Au₂In (P6₃/mmc)
functional: PW91
cell volume (6 atoms): 117.6 Å³

K₂CoCl₂F₄ (C2/m)
functional: r2SCAN+U
cell volume: 333.2 Å³
number of formula units Z: 2

ZnTl₂SiSe₄ (I4̄2m)
functional: PET-OMat-S (machine-learned potential)
cell volume (Z = 2): 435.3 Å³

HAlS₂ (R3m)
functional: SCAN+rVV10
cell volume (hexagonal axes): 199.4 Å³
number of formula units Z: 3
volume per atom: 16.61 Å³

Ba₂PdPt (P2₁/m)
functional: r2SCAN
cell volume (8 atoms): 240.4 Å³

Pd₃Sn (Pmmn)
functional: HSE06
cell volume (8 atoms): 127.5 Å³

Hg₃Zn (Pm3̄m)
functional: TPSS
cell volume (4 atoms): 86.17 Å³

PbVN₂ (R3̄m)
functional: PBEsol
cell volume (hexagonal axes, Z = 3): 150.4 Å³
volume per atom: 12.53 Å³

BiSbTeSe₂ (P2₁/m)
functional: r2SCAN+rVV10
cell volume: 300.8 Å³
number of formula units Z: 2

Si8C2SnGe5 (Fmm2)
functional: r2SCAN
cell volume: 1199 Å³
number of formula units Z: 4
volume per atom: 18.73 Å³

Fe2SBr2 (F222)
functional: r2SCAN+rVV10
cell volume (Z = 4): 488.8 Å³

BaCrS₃ (P6₃/mmc)
functional: PBEsol
cell volume (10 atoms): 205.6 Å³

Al₄Te₂SeS (R3m)
functional: r2SCAN+rVV10
cell volume (hexagonal axes): 650.9 Å³
number of formula units Z: 3

Zr₂C (P3̄m1)
functional: HSE12s
cell volume: 51.94 Å³
number of formula units Z: 1
volume per atom: 17.31 Å³

alpha-TeO₂
functional: r2SCAN
cell volume (Z = 4): 180.8 Å³

Mg₃Pt₂Sn (Pmc2₁)
functional: r2SCAN
cell volume: 220.9 Å³
number of formula units Z: 2
volume per atom: 18.41 Å³

Ca₇Ag₁₆GaTe₁₆ (P3̄m1)
functional: HSEsol
cell volume (Z = 1): 1053 Å³

Nb₄VRu₃ (Cmmm)
functional: PET-OMat-S (machine-learned potential)
cell volume (16 atoms): 255.8 Å³

HfVSi (I4/mmm)
functional: PBE
cell volume (Z = 4): 192.6 Å³

MgLa₂MoO₆ (R3̄)
functional: r2SCAN
cell volume (hexagonal axes, Z = 3): 376.1 Å³
volume per atom: 12.54 Å³

Ta₃Pd (Cmmm)
functional: PET-OMat-S (machine-learned potential)
cell volume (Z = 2): 139.1 Å³

NbAl (P6₃/mmc)
functional: SCAN
cell volume: 69.02 Å³
number of formula units Z: 2
volume per atom: 17.26 Å³

AgScSi₂O₆ (C2/c)
functional: HSE06
cell volume (40 atoms): 471.2 Å³

In₅ScN₆ (R3)
functional: GFN1-xTB (tight binding)
cell volume (hexagonal axes, Z = 3): 522.7 Å³